Calculated properties

In4AlP2As3 (C2) by PET-OMAD-S (machine-learned potential) => cell volume V 517.4 Å³, number of formula units Z 2